compound  space group  functional  result
Sr2(Se2O5)(SeO3)  P-1  r²SCAN  volume of the unit cell (Z = 2) 442.3 Å³
Zr2PtSiGe  I4/m, no. 87  GGA-PBEsol  volume of the unit cell (40 atoms) 678.2 Å³